We ran r²SCAN on orthorhombic CrPt in Pmma, No. 51 and found that its largest Pt–ligand distance in the first coordination shell is 2.797 Å.